Calculated properties

crystal  space group  theory  result
TlPrMo2O8  P4/nnc  r²SCAN  principal component of the electric field gradient at the thallium site 7.04 ×10²¹ V/m²; EFG asymmetry parameter η at the Tl site 0.00; principal component of the electric field gradient at the molybdenum site -5.51 ×10²¹ V/m²; EFG asymmetry parameter η at the Mo site 0.00; magnitude of e²qQ/h at the Mo site 2.93 MHz; highest nuclear quadrupole resonance frequency of molybdenum 0.880 MHz
K2Ti2Sn2O7  P-3m1  r²SCAN  principal component of the electric field gradient at the potassium site 0.36 ×10²¹ V/m²; EFG asymmetry parameter η at the K site 0.00; magnitude of e²qQ/h at the K site 0.530 MHz; highest nuclear quadrupole resonance frequency of potassium 0.265 MHz; principal component of the electric field gradient at the titanium site 3.51 ×10²¹ V/m²; EFG asymmetry parameter η at the Ti site 0.00